We ran PBEsol on WNb2CN2 in Amm2 and found that its longitudinal speed of sound in a polycrystal is 7.961 km/s, its transverse speed of sound in a polycrystal is 4.759 km/s and its elastic Debye temperature is 714.8 K.